DFT results

Crystal, Symmetry, Case, Functional, Remark, Result, expt.
Cu8Si, I4/mmm, -, "r2SCAN, harmonic", -, ratio of the lowest phonon gap's upper edge to its lower (1 if there is no gap) by r2SCAN 1.02; zero-point energy by r2SCAN 32.8 meV per atom; vibrational entropy at 298 K by r2SCAN 281.7 J/(mol K), -
Hf2RuSi2, C2/m, -, r2SCAN, -, energy above hull 30 meV/atom; cohesive energy 6.58 eV/atom; states at Fermi level 0.35 per eV per atom; unenhanced Sommerfeld coefficient 4.15 mJ/(mol K²); density 10.39 g/cm³; formation energy with spin-orbit coupling -0.911 eV/atom, -
fluorite-type AuGa2, -, -, "r2SCAN, harmonic", -, "vibrational entropy at 298 K by r2SCAN 126.9 J/(mol K); highest phonon at Γ without the LO shift by r2SCAN 149 cm⁻¹; most imaginary phonon (negative, or 0 if there is none) by r2SCAN 0 cm⁻¹; lowest optical phonon at Γ (negative if imaginary) by r2SCAN 136 cm⁻¹; mean phonon frequency by r2SCAN 118 cm⁻¹; zero-point energy by r2SCAN 22.0 meV per atom", -
ZrNbSe4, P2/m, "2D form, 1 monolayer", PBEsol+DMFT, -, electronic heat capacity coefficient γ 6.774 mJ/(mol K²), -
amorphous Sn0.1As0.5Sb0.1Te0.3, -, -, r2SCAN+rVV10, a learned potential made the glass, vibrational entropy at 300 K 5.36 k_B per atom; zero-point energy 22.2 meV/atom, -
LiRa2RuO6, Fm-3m, -, r2SCAN, -, energy above hull 1 meV/atom; cohesive energy 4.80 eV/atom; states at Fermi level 0.30 per eV per atom; unenhanced Sommerfeld coefficient 7.0 mJ/(mol K²); density 7.85 g/cm³; formation energy with spin-orbit coupling -2.020 eV/atom, -
TiAl5, R-3c, -, PBEsol+DMFT, -, electronic heat capacity coefficient γ 10.986 mJ/(mol K²), -
ditungsten boride, I4/m, -, "PBEsol+DMFT at 600 K with a fixed double counting, paramagnetic", -, "paramagnet's gap by DMFT 0.0 eV; mass enhancement by DMFT 1.07; electronic heat capacity coefficient γ by DMFT, per formula unit 4.5 mJ/(mol K²); instantaneous local moment by DMFT 1.699 μB; lasting local moment by DMFT 0.05 μB", "W2B (I4/mcm): band gap 0 eV (a metal, no gap); W2B (I4/mcm): Sommerfeld coefficient 5.19 mJ/(mol K²)"